First-principles data

SnV3O8 in P1 by PBEsol+U (remark: signs depend on the cell's orientation) => piezoelectric strain constant d31 2.2 pC/N, piezoelectric strain constant d32 -1.7 pC/N, piezoelectric strain constant d33 -3.7 pC/N, piezoelectric strain constant d34 -2.6 pC/N, piezoelectric strain constant d35 2.1 pC/N, piezoelectric strain constant d36 -3.2 pC/N